CdI2 in R-3m by rev-vdW-DF2 → conventional cell volume (hexagonal axes, 9 atoms) 335.5 Å³
monoclinic BaLaNiBiO6 in Cm by CHGNet 0.3.0 (machine-learned potential) → volume of the conventional unit cell (Z = 2) 290.0 Å³, volume per atom 14.50 Å³
rhombohedral PbSnSe2 in R-3m by CHGNet 0.3.0 (machine-learned potential) → unit cell volume (hexagonal axes, 12 atoms) 346.3 Å³
cubic InBSCl4 in F-43m by PBEsol → unit-cell volume 659.4 Å³, number of atoms in the cell 28